With DFT (r2SCAN), we obtain for Cd6Se5Te (Cm, #8) a volume of the unit cell (24 atoms) of 718.1 Å³ and a volume per atom of 29.92 Å³.

Calculations on NaCuBr2 (R-3m, #166) with DFT (PBEsol) yield a volume of the conventional unit cell (hexagonal axes, 12 atoms) of 261.4 Å³.

With DFT (r2SCAN), we obtain for Y2FeGa6 (Fm-3m, #225) a cell volume V (Z = 4) of 650.0 Å³ and a volume per atom of 18.05 Å³.

With r2SCAN+rVV10, we obtain for MgO6H12I8 (P-1, #2) a unit cell volume (Z = 1) of 515.7 Å³ and a volume per atom of 19.10 Å³.

With DFT (PBEsol), we obtain for ZrTiAs2 (P-3m1) a volume of the unit cell (8 atoms) of 146.6 Å³ and a volume per atom of 18.32 Å³.

With DFT (r2SCAN), we obtain for potassium niobate (Amm2, #38) a volume of the conventional unit cell of 130.2 Å³ and a number of formula units Z of 2.

With PET-OMat-S (machine-learned potential), we obtain for LiVS2 (C2/m) a volume of the unit cell (Z = 2) of 118.1 Å³ and a volume per atom of 14.76 Å³.

Calculations on Na2MnSnTe4 (Cm, #8) with DFT (PBE) yield a unit cell volume (Z = 2) of 474.4 Å³ and a volume per atom of 29.65 Å³.

Calculations on Si2CN4 (Aea2) with PET-OMat-S+D3(BJ) (machine-learned potential) yield a cell volume V of 370.8 Å³ and a number of formula units Z of 4.

Calculations on CoNiSi2 (P4mm) with DFT (PBEsol) yield a volume of the conventional unit cell of 44.54 Å³ and a number of atoms in the cell of 4.

Calculations on Ca23PdHf4O32 (Cmmm) with DFT (r2SCAN) yield a unit cell volume of 1720 Å³ and a number of atoms in the cell of 120.

With PET-OMat-S (machine-learned potential), we obtain for Sn2PbSeTe2 (P3m1, #156) a conventional cell volume (Z = 1) of 192.8 Å³.

Calculations on rubidium hexaiodostannate (Fm-3m, #225) with DFT (r2SCAN) yield a unit-cell volume of 1602 Å³ and a number of atoms in the cell of 36.

Calculations on Rb4Pt3S5 (P63/mcm, #193) with DFT (r2SCAN) yield a conventional cell volume of 1300 Å³ and a number of formula units Z of 4.

Calculations on OsSiTe (P21/c, #14) with r2SCAN+rVV10 yield a volume of the conventional unit cell of 222.4 Å³ and a number of atoms in the cell of 12.

Calculations on SrGaGeH (P3m1, #156) with r2SCAN+rVV10 yield a unit cell volume of 75.56 Å³ and a number of formula units Z of 1.

Calculations on rhombohedral indium oxide with SevenNet-l3i5+D3(BJ) (machine-learned potential) yield a unit cell volume (hexagonal axes) of 391.2 Å³ and a number of atoms in the cell of 30.

Calculations on Mg2CdHg4Te7 (R3m, #160) with PET-MAD-S 1.6 (machine-learned potential) yield a unit cell volume (hexagonal axes, Z = 3) of 1469 Å³.

With DFT (LDA), we obtain for CuAgAl2Te4 (Ama2, #40) a volume of the conventional unit cell of 906.3 Å³ and a number of formula units Z of 4.

Calculations on palladium cobaltate delafossite with vdW-DF3-opt2 yield a cell volume (hexagonal axes) of 123.5 Å³ and a number of formula units Z of 3.

Calculations on barium monoferrite (BaFe2S4) (I4/m, #87) with DFT (r2SCAN) yield a unit cell volume of 320.0 Å³, a number of atoms in the cell of 14 and a volume per atom of 22.86 Å³.

With DFT (r2SCAN), we obtain for SrY2ZnO5 (Pnma, #62) a unit-cell volume (36 atoms) of 536.8 Å³ and a volume per atom of 14.91 Å³.

Calculations on Mg4In3Al5S16 (P-1, #2) with r2SCAN+rVV10 yield a unit cell volume of 571.5 Å³, a number of formula units Z of 1 and a volume per atom of 20.41 Å³.

Calculations on Bi3O2S3 (I4/mmm, #139) with r2SCAN+D4 yield a volume of the unit cell (32 atoms) of 659.2 Å³.

With DFT (r2SCAN), we obtain for Mn2FeCoNi8 (Fmmm, #69) (remark: not the ground state) a unit-cell volume of 535.5 Å³, a number of formula units Z of 4 and a volume per atom of 11.16 Å³.

Calculations on WIr5Al4 (P4/mmm, #123) with DFT (PBEsol) yield a unit cell volume of 136.1 Å³ and a number of formula units Z of 1.

Calculations on C6H16O14 (P-1, #2) with r2SCAN+D3(BJ) yield a cell volume V (36 atoms) of 260.5 Å³.

Calculations on CuCd (Pm-3m) with r2SCAN+rVV10 yield a cell volume V (Z = 1) of 31.07 Å³ and a volume per atom of 15.54 Å³.

Calculations on zeolite Li-A(BW) (LiAlSiO4·H2O) with DFT (r2SCAN) yield a unit cell volume (Z = 4) of 421.6 Å³.

With DFT (PBEsol), we obtain for Mo2RuAl9 (P312, #149) a unit cell volume (12 atoms) of 178.3 Å³.

With Stillinger-Weber (force field), we obtain for Zn4S3Se (Pmn21, #31) a unit-cell volume of 332.5 Å³, a number of formula units Z of 2 and a volume per atom of 20.78 Å³.

Calculations on Ni7Zn3 (C2/m, #12) with DFT (PBEsol) yield a conventional cell volume (Z = 2) of 220.6 Å³ and a volume per atom of 11.03 Å³.